First-principles data

At the r2SCAN level, the (100) face of hafnium titanate (HfTiO4) (space group I41md, no. 109) shows a surface ionisation energy of 7.67 eV.
According to HSE06 + SOC, conduction electrons in Bi2OSe2 (space group P4/nmm, no. 129) has a Seebeck coefficient at room temperature and a carrier concentration of 1e+18 cm⁻³ of -445 μV K⁻¹, a Seebeck coefficient at room temperature and a carrier concentration of 1e+19 cm⁻³ of -246 μV K⁻¹, a Seebeck coefficient at room temperature and a carrier concentration of 1e+20 cm⁻³ of -68 μV K⁻¹ and a Seebeck coefficient at room temperature and a carrier concentration of 1e+21 cm⁻³ of -23 μV K⁻¹.
According to r²SCAN+rVV10 shifted to the HSE06 gap, C4H8ClN (space group P21/c, no. 14) has a refractive index in the long-wavelength limit of 1.61, an optical permittivity ε_opt of 2.61, a refractive index at 589 nm of 1.63, a birefringence Δn at long wavelengths of 0.194, a birefringence Δn at 589 nm of 0.209 and an Abbe no. of 46.
At the r2SCAN level, V3FePt12 (space group P4/mmm) shows a V-3d N(EF) per eV per V atom of 1.62, a Fe-3d N(EF) per eV per Fe atom of 0.59 and a Pt-5d N(EF) per eV per Pt atom of 0.74.
According to SevenNet-l3i5 (machine-learned potential), Co4Ni3Cu (space group P2/m, no. 10) (+2% uniaxial strain along [010]) has an atomic volume of 11.1 Å³ per atom.
According to PET-MAD-S 1.6 (machine-learned potential), NaAuSe (space group Cmcm, no. 63) has an atomic volume of 25.4 Å³ per atom.
At the r2SCAN level, La2Pt3CuZn4 (space group P-4m2, no. 115) shows a ρ × λ (worst axis) of 22.5 ×10⁻¹⁶ Ω m².
At the r²SCAN+rVV10 level, FrTlO (space group C2/m, no. 12) shows a magnitude of CQ(O) of 1.48 MHz and a max. NQR freq. (O) of 0.429 MHz.
According to r2SCAN, ScRuAs (space group P-62m, no. 189) has a modulus of rigidity of 89.4 GPa, a Young's modulus of 228 GPa, a Poisson's ratio σ of 0.27, a D_calc of 7.57 g/cm3, an inverse volume compressibility of 168 GPa and a universal anisotropy index A^U of 0.01.
According to r2SCAN, LaCo4Si4 (space group I4/m, no. 87) has a 5d orbital population per La atom (occupied states) of 2.4, a mean energy of the filled lanthanum 5d states measured from the Fermi level of -3.13 eV, a 4f orbital population per La atom (occupied states) of 0.2, a mean energy of the filled lanthanum 4f states measured from the Fermi level of -2.04 eV, a 3d orbital population per Co atom (occupied states) of 8.0 and a mean energy of the filled cobalt 3d states measured from the Fermi level of -2.47 eV.
According to HSE06, a neutral Sn-on-Pd antisite in Sc3Pd2NiSn3 (space group P-62m) (27-atom cell, from the pure elements) (remark: doubtful: it includes the strain energy of another functional's geometry) has a defect formation enthalpy ΔHf of 2.65 eV.
At the PBEsol level, a Sb atom occupying an As lattice site (next to 6 Ti) in TiNbCAs (space group P-6m2, no. 187) (1 in 8) shows an energy of substitution of 1.17 eV.
According to r²SCAN with HSE06 band edges, a vacancy on the Al sublattice in aluminium tetraoxycarbide (Al4CO4) (space group Cmc21, no. 36) (site 8b at 0.23 0.34 0.79, in the growth that favours it most) (remark: further charges may be stable) has a defect formation energy at the valence band maximum (q = +3) of 4.72 eV, a defect formation energy at the valence band maximum (q = +2) of 5.45 eV, a defect formation energy at the valence band maximum (q = +1) of 6.61 eV, a defect formation energy at the valence band maximum (q = 0) of 9.25 eV, a defect formation energy at the valence band maximum (q = -1) of 11.07 eV and a defect formation energy at the valence band maximum (q = -2) of 13.43 eV.
At the r²SCAN+rVV10 level, the calcium(111)/diniobium carbide (01−12) interface shows an interfacial cleavage energy of 2.01 J m⁻², an adhesion energy Wad (capped at twice the metal's surface energy) of 1.12 J m⁻², a Young contact angle θY of 0 deg and an interfacial spacing d of 2.12 Å.
According to r2SCAN, HfZrMoZn (space group P4mm, no. 99) has a Drude plasma frequency of 4.75 eV, a r.m.s. Fermi speed of 4.26 ×10⁵ m/s, a resistivity–mean free path product (ρλ) of 9.93 ×10⁻¹⁶ Ω m², a minimum plasma frequency of 3.97 eV, a plasma frequency along the direction where it is highest of 5.09 eV and a ρλ along the most favorable axis of 8.72 ×10⁻¹⁶ Ω m².
At the r²SCAN with HSE06 band edges level, calcium on an indium phosphide (110) substrate (remark: this method failed a lab check: a barrier's change between two contacts on one III–V crystal; this method failed a lab check: a barrier's change between two nitrides or other such compounds on Si or Ge) shows a ΦBn of 0.271 eV and a ΦBp of 1.07 eV.
According to r²SCAN+U, MnGa2TeO8 (space group Cmmm, no. 65) has a shortest Mn–O distance of 1.87 Å, a shortest Ga–O distance of 1.90 Å and a shortest Te–O distance of 1.92 Å.
At the WC level, TiPtAl2 (space group P4/mmm, no. 123) (on the lattice of TiCuAl2) shows a density of states within about 0.2 eV of the Fermi energy of 0.502 states/eV per atom and an average band velocity magnitude at EF of 4.743 10⁵ m/s.
At the r²SCAN+rVV10 level, germanium(II) oxide (GeO) (space group Pmn21, no. 31) shows a Pugh ratio (K/G) of 1.37, a vl of 3.90 km s⁻¹, a transverse wave speed cT of 2.38 km s⁻¹, an average speed of sound of 2.63 km s⁻¹, a characteristic Debye temperature Θ of 315 K and a κ_min of 0.78 W/m-K.
At the r2SCAN level, Li3NpN3 (space group Pm-3m) shows an energy above hull (E_hull) of 0.0 meV/atom, a cohesive energy of 4.43 eV/atom, a D_calc of 6.20 g/cm3 and a ΔHf (incl. SOC) of -1.106 eV/atom.
At the r2SCAN level, Ag2TeS3 (space group Cc, no. 9) shows an optical permittivity ε_opt of 7.87, a phonon contribution to the static permittivity of 4.55, a refractive index of 2.81, an optical birefringence of 0.201, a R (below Eg) of 0.225 and an electronic dipole polarizability of 23.6 Å³ per formula unit.
According to r2SCAN, Zr3N2 (space group R-3m, no. 166) (-2.4% uniaxial strain along [1-100]) has a density of states within about 0.2 eV of the Fermi energy of 0.384 states/eV per atom, a ΔE vs. the undeformed cell of 7.724 meV/atom and an applied uniaxial stress (σ > 0 for tension) of -7.256 GPa.
According to r2SCAN, Pt8PTe7 (space group P-4m2, no. 115) has an atomic volume of 25.6 Å³ per atom.
According to r²SCAN+rVV10, In2BiSe (space group I41/amd, no. 141) has a modulus of rigidity of 26 GPa and a Young's modulus of 67 GPa.
According to r²SCAN+rVV10, rhombohedral gallium oxide (01-12) deposited on orthorhombic platinum tetrafluoride (100) has a work of separation (WoS) of 1.19 J m⁻², a shortest film–substrate distance of 1.92 Å and an interface dipole Δ of -3.95 eV.
At the r2SCAN level, ScRuNiAl (space group F-43m, no. 216) shows an atomic volume of 14.1 Å³ per atom.
At the r²SCAN+U level, Ca3CoRhO6 (space group P-1, no. 2) shows an electron effective mass at 47° from the normal to the ab plane of 11 mₑ and a conduction-band effective mass at 41° from the c axis of 26 mₑ.
At the r2SCAN level, W18Si36C (space group P-4m2, no. 115) (no spin) shows an atomic volume of 13.3 Å³ per atom.
At the r2SCAN level, Nb2PtAu (space group P4/mmm, no. 123) shows a formation energy per atom of -0.40 eV/atom.
At the r²SCAN+rVV10 with independent particles and HSE06's gap level, Dy9S8F11 (space group Imm2, no. 44) shows a polarization anisotropy of the absorption onset of 1.32 eV, an independent-particle electronic dielectric constant of 5.15, a maximum theoretical power conversion efficiency (PCE) of a solar absorber layer 500 nm thick of 8.9 % and an abs. coeff. (589 nm) of 0.00 per μm.
At the HSE06 + SOC level, SrGe3S4 (space group Pm, no. 6) shows an undoped Seebeck coefficient along the best-conducting direction at 600 K of -584 μV K⁻¹, an undoped Seebeck coefficient along the best-conducting direction at 900 K of -374 μV K⁻¹, an undoped Seebeck coefficient along the second-best conducting direction at 600 K of -442 μV K⁻¹, an undoped Seebeck coefficient along the second-best conducting direction at 900 K of -270 μV K⁻¹, a Seebeck coeff. (intrinsic, 3rd most conductive direction, 600 K) of 349 μV K⁻¹ and a Seebeck coeff. (intrinsic, 3rd most conductive direction, 900 K) of 234 μV K⁻¹.
At the r²SCAN+SOC level, Sb substituting for Si in YRh4Si2 (space group P42/mnm) (1 in 8) shows a density of states within about 0.4 eV of the Fermi energy of 0.595 states/eV per atom.